Simulation summary

Calculations on MgAsP in I212121 (1 + 1 superlattice) with r2SCAN yield a volume of 22.7 Å³ per atom.

Calculations on SrPtAsO6 in P312 with r2SCAN yield a minimum As–O interatomic distance of 1.84 Å, a minimum Pt–O interatomic distance of 1.98 Å and a minimum Sr–O interatomic distance of 2.52 Å.